Computed values

Compound; Space group; Case; Functional; Remark; Result
Bi12SiO20; I23; Ni on Bi's site; r²SCAN with HSE06 band edges; -; ε(2−/3−) − E_v 3.22 eV
Ta2BaO6; P-31m, No. 162; Ba self-interstitial; r²SCAN with HSE06 band edges; further charges may be stable; "ε(2+/1+) − E_v 4.79 eV; E_c − ε(2+/1+) 1.14 eV; ε(1+/0) − E_v 4.90 eV; E_c − ε(1+/0) 1.03 eV"
SmNa3Br6; R-3, No. 148; vacancy on the Br sublattice; HSE; 4f levels left out; "ε(1+/0) − E_v 4.53 eV; E_c − ε(1+/0) 1.06 eV; ε(0/1−) − E_v 5.04 eV; E_c − ε(0/1−) 0.55 eV"
AlMgYSe4; Imma, No. 74; Si substitutional on Al; r²SCAN+rVV10 with HSE06 band edges; -; "ε(1+/0) − E_v 1.37 eV; E_c − ε(1+/0) 0.02 eV"
IrYF6; R-3, No. 148; H at an interstitial site; DD-RSH-CAM; -; "ε(1+/1−) − E_v 4.20 eV; E_c − ε(1+/1−) 4.11 eV"
Ca2GeSiN4; I-4, No. 82; Ho substitutional on Ca, Wyckoff position 2a (0, 0, 0); HSE; 4f levels left out; "ε(1+/1−) − E_v 3.79 eV; E_c − ε(1+/1−) 1.22 eV; ε(1−/3−) − E_v 4.34 eV; E_c − ε(1−/3−) 0.67 eV"
monoclinic HfO2; P2_1/c, No. 14; pair made of a Si substitutional on Hf and N at an interstitial site; PBE0; the host may rearrange around Si_Hf–N_i(-3); ε(1−/3−) − E_v 4.04 eV
K2GeAs2; Ibam; Ge vacancy; r²SCAN+rVV10 with HSE06 band edges; -; "ε(2+/1+) − E_v 0.03 eV; E_c − ε(2+/1+) 1.54 eV; ε(1+/0) − E_v 0.34 eV; E_c − ε(1+/0) 1.23 eV"
KSi2P3; C2/c, No. 15; vacancy on the P sublattice, frac. coords [0.15, 0.32, 0.82], Wyckoff symbol 8f; r²SCAN with HSE06 band edges; -; "ε(1+/0) − E_v 0.74 eV; E_c − ε(1+/0) 0.94 eV; ε(0/1−) − E_v 1.15 eV; E_c − ε(0/1−) 0.54 eV"
HgLiCsTe2; I-4m2, No. 119; vacancy on the Hg sublattice; r²SCAN+rVV10 with HSE06 band edges; further charges may be stable; "ε(2+/0) − E_v 0.19 eV; E_c − ε(2+/0) 1.31 eV; ε(1−/2−) − E_v 0.75 eV; E_c − ε(1−/2−) 0.75 eV"
ordered Hf0.5Zr0.5O2; Pc, No. 7; pair made of a F substitutional on O and a La substitutional on Hf, modeled as an ordered alloy; r²SCAN; -; "ε(1+/0) − E_v 0.02 eV; ε(0/1−) − E_v 4.43 eV; ε(1−/2−) − E_v 4.44 eV"
Au2O7Se2; Pba2, No. 32; Au self-interstitial; r²SCAN+rVV10 with HSE06 band edges; -; "ε(1+/0) − E_v 2.26 eV; E_c − ε(1+/0) 0.73 eV; ε(0/1−) − E_v 2.68 eV; E_c − ε(0/1−) 0.32 eV"
ilmenite-type ZnTiO3; R-3; Al on Zn's site; HSE; further charges may be stable; "ε(1+/0) − E_v 4.08 eV; E_c − ε(1+/0) 0.80 eV"
Sr5Ti2N6; C2/c; interstitial Ti; HSE; further charges may be stable; "ε(4+/3+) − E_v 1.44 eV; E_c − ε(4+/3+) 1.15 eV; ε(3+/2+) − E_v 1.87 eV; E_c − ε(3+/2+) 0.72 eV; ε(2+/1+) − E_v 2.22 eV; E_c − ε(2+/1+) 0.37 eV"
BeZnSi2N4; I-4, No. 82; vacancy on the N sublattice; r²SCAN with HSE06 band edges; further charges may be stable; "ε(3+/1+) − E_v 0.67 eV; E_c − ε(3+/1+) 4.12 eV; ε(1+/0) − E_v 3.75 eV; E_c − ε(1+/0) 1.04 eV; ε(0/1−) − E_v 4.49 eV; E_c − ε(0/1−) 0.29 eV"
Sn2As2Te5; P-3m1, No. 164; vacancy on the As sublattice; HSE; -; "ε(0/1−) − E_v 0.00 eV; E_c − ε(0/1−) 0.29 eV; ε(1−/2−) − E_v 0.00 eV; E_c − ε(1−/2−) 0.29 eV; ε(2−/3−) − E_v 0.00 eV; E_c − ε(2−/3−) 0.29 eV"
scheelite NbLaO4; -; Nb self-interstitial; HSE; -; "ε(5+/4+) − E_v 2.43 eV; E_c − ε(5+/4+) 3.34 eV; ε(4+/3+) − E_v 2.46 eV; E_c − ε(4+/3+) 3.32 eV; ε(3+/2+) − E_v 3.28 eV; E_c − ε(3+/2+) 2.50 eV"
CuCaN; P4_2/mmc, No. 131; N self-interstitial; r²SCAN with HSE06 band edges; further charges may be stable; "ε(0/1−) − E_v 0.69 eV; E_c − ε(0/1−) 0.69 eV"
zinc-blende ZnS; -; Li substitutional on Zn; DD-RSH-CAM; further charges may be stable; "ε(1+/1−) − E_v 0.63 eV; E_c − ε(1+/1−) 3.45 eV"
Dy2OS2; P21/c; F on S's site, site 4e at 0.18 0.63 0.58; r²SCAN with HSE06 band edges; 4f levels left out; "ε(1+/0) − E_v 3.45 eV; E_c − ε(1+/0) 0.09 eV"
SnCa2O4; Pbam, No. 55; Ni substitutional on Sn; r²SCAN with HSE06 band edges; further charges may be stable; "ε(2+/1+) − E_v 0.24 eV; E_c − ε(2+/1+) 4.26 eV; ε(1+/0) − E_v 0.73 eV; E_c − ε(1+/0) 3.76 eV; ε(0/1−) − E_v 2.26 eV; E_c − ε(0/1−) 2.24 eV"
Mg2BaP2; P-3m1, No. 164; Ba self-interstitial; HSE; further charges may be stable; "ε(2+/1+) − E_v 1.68 eV; E_c − ε(2+/1+) 0.11 eV; ε(1+/0) − E_v 1.76 eV; E_c − ε(1+/0) 0.03 eV"
Al2Se3; Cc, No. 9; Al-on-Se antisite defect, Wyckoff position 4a (0.15, 0.25, 0.89); r²SCAN+rVV10 with HSE06 band edges; further charges may be stable; "ε(3+/2+) − E_v 0.44 eV; E_c − ε(3+/2+) 2.53 eV; ε(2+/1+) − E_v 0.72 eV; E_c − ε(2+/1+) 2.25 eV; ε(1+/0) − E_v 1.33 eV; E_c − ε(1+/0) 1.64 eV"
MoTmO4F; C2/m, No. 12; S substitutional on F; HSE; "further charges may be stable; 4f levels left out"; "ε(3+/2+) − E_v 1.87 eV; E_c − ε(3+/2+) 3.35 eV; ε(2+/1+) − E_v 2.24 eV; E_c − ε(2+/1+) 2.98 eV; ε(1+/1−) − E_v 3.52 eV; E_c − ε(1+/1−) 1.70 eV"